## LiZn2GaSe4 (space group I-42m)
HSE06 results
volume of the conventional unit cell: 370.1 Å³
number of atoms in the cell: 16

## V5Cr (space group Cmmm)
revTPSS results
unit-cell volume (12 atoms): 152.9 Å³
volume per atom: 12.74 Å³

## ScCl3 (space group R-3)
rVV10 results
conventional cell volume (hexagonal axes): 614.9 Å³
number of atoms in the cell: 24

## Mg2AuRh (space group P4/mmm)
PBEsol results
cell volume (Z = 1): 62.78 Å³
volume per atom: 15.70 Å³

## Cd4TeS3 (space group I-42m)
r²SCAN+rVV10 results
unit-cell volume: 434.7 Å³
number of formula units Z: 2

## Nb2MoSi6 (space group C222)
PBEsol results
volume of the conventional unit cell: 252.4 Å³
number of formula units Z: 2
volume per atom: 14.02 Å³

## C34H28Cl4Cu2N2O8 (space group P-1)
r²SCAN+rVV10 results
unit cell volume: 835.4 Å³
number of atoms in the cell: 78

## HfNbB4 (space group P6/mmm)
r²SCAN results
unit cell volume: 57.24 Å³
number of atoms in the cell: 6

## PtCu15 (space group P-6m2)
HSE12s results
unit-cell volume: 198.7 Å³
number of formula units Z: 1

## C6H8I4Hg2N2 (space group P-1)
r²SCAN+D4 results
cell volume V: 395.2 Å³
number of atoms in the cell: 22
volume per atom: 17.96 Å³

## α-dibismuth trimolybdenum dodecaoxide
LDA results
unit cell volume: 901.0 Å³
number of atoms in the cell: 68

## MoGePt (space group I4mm)
MACE-MPA-0 (machine-learned potential) results
remark: doubtful: it relaxed to a cell whose proportions differ from the given one's by over 8%
volume of the unit cell (Z = 2): 91.20 Å³
volume per atom: 15.20 Å³

## ZrTi5N4 (space group C2/m)
r²SCAN results
volume of the conventional unit cell (20 atoms): 238.0 Å³
volume per atom: 11.90 Å³

## Li6MgGa2 (space group P-3m1)
r²SCAN+rVV10 results
unit cell volume: 146.1 Å³
number of atoms in the cell: 9
volume per atom: 16.23 Å³

## Ba2NiAlN3 (space group P21/c)
r²SCAN results
unit cell volume (Z = 4): 513.2 Å³

## Ca24IrSb7(BO3)8 (space group P-3m1)
r²SCANh results
unit-cell volume: 1146 Å³
number of formula units Z: 1

## Ti3Pt5 (space group P4/mmm)
EAM (force field) results
unit cell volume (8 atoms): 129.7 Å³

## tetragonal SiS2 (space group I-42d)
optB88-vdW results
cell volume: 262.9 Å³
number of formula units Z: 4

## AgIn (space group P4/mmm)
PBEsol results
volume of the unit cell (2 atoms): 39.51 Å³

## TiMo2AlC2 MAX phase
r²SCAN+SOC results
unit cell volume: 144.9 Å³
number of formula units Z: 2

## ZrSeS (space group P3m1)
HSE06 results
volume of the unit cell (3 atoms): 81.15 Å³

## InGa4P5 (space group R3m)
PET-OMat-S (machine-learned potential) results
unit cell volume (hexagonal axes): 658.6 Å³
number of formula units Z: 3

## BaCdAu2Zn (space group F222)
MACE-MPA-0 (machine-learned potential) results
cell volume (Z = 4): 504.3 Å³
volume per atom: 25.21 Å³

## MgPSe2Br (space group C2/m)
r²SCAN results
unit cell volume: 507.1 Å³
number of atoms in the cell: 20

## Sr3Zn3Si2Ge (space group R32)
PBEsol results
unit cell volume (hexagonal axes, Z = 3): 634.3 Å³

## In5N2PAs2 (space group Cm)
PET-OMat-S (machine-learned potential) results
cell volume (Z = 2): 453.6 Å³

## WVS2Se2 (space group P-6m2)
PBE+D3(BJ) results
unit cell volume: 109.6 Å³
number of formula units Z: 1
volume per atom: 18.26 Å³

## In7AlSb8 (space group Amm2)
r²SCAN0 results
unit cell volume: 1076 Å³
number of formula units Z: 2

## ZrTaCN (space group P4/mmm)
r²SCAN results
volume of the conventional unit cell (4 atoms): 46.49 Å³

## ZrSc2Al9 (space group P-3m1)
MS-B86bl results
conventional cell volume: 208.2 Å³
number of atoms in the cell: 12

## LaAgSb2 (space group P4/nmm)
SCAN results
volume of the conventional unit cell (8 atoms): 211.0 Å³
volume per atom: 26.38 Å³

## KAgSe2 (space group Pmmm)
r²SCAN results
volume of the conventional unit cell: 117.8 Å³
number of atoms in the cell: 4
volume per atom: 29.46 Å³